Calculated properties

RuCoNiAl3 (P4mm, No. 99), -2% biaxial strain in the (110) plane
functional: DFT (PBEsol)
density of states within about 0.2 eV of the Fermi energy: 0.393 states/eV per atom
E_strained − E_unstrained: 13.38 meV/atom
average in-plane stress (σxx + σyy)/2 (tensile > 0): -9.245 GPa

OsO2Cl2 (I4/mmm, No. 139), 2D form, 1 layer
functional: rVV10
remark: doubtful
density of states within about 0.2 eV of the Fermi energy: 0.970 states/eV per atom
spin polarization near the Fermi level: -13.34 %
highest spin moment of any atom: 0.114 μ_B

Nd3BaN (Pm-3m, No. 221)
functional: PBEsol+U
density of states within about 0.2 eV of the Fermi energy: 0.962 states/eV per atom
spin polarization near the Fermi level: 12.12 %
highest spin moment of any atom: 2.940 μ_B

TiVC(110) surface (I-42d, No. 122), 4.8 Å film
functional: DFT (PBEsol)
density of states within about 0.2 eV of the Fermi energy: 1.142 states/eV per atom

Ta3FeRh2 (P4/mmm, No. 123), on the lattice of Hf3FeRh2
functional: OFR2
density of states within about 0.2 eV of the Fermi energy: 1.186 states/eV per atom
spin polarization near the Fermi level: 9.48 %
highest spin moment of any atom: 1.775 μ_B

ZrAl3-type Pd3In, -1% biaxial strain in the (001) plane
functional: DFT (PBEsol)
remark: doubtful: the average over energy may be far from the value at the Fermi level itself, and can even change the other way
density of states within about 0.2 eV of the Fermi energy: 0.478 states/eV per atom

ZnAl3 (C2/m), (010) surface, 4.2 Å film
functional: DFT-LDA
density of states within about 0.2 eV of the Fermi energy: 0.423 states/eV per atom

Cu7Zn2Ga2 (Imm2), (010) surface, 5.4 Å film
functional: HSE06 hybrid DFT
remark: doubtful
density of states within about 0.2 eV of the Fermi energy: 0.344 states/eV per atom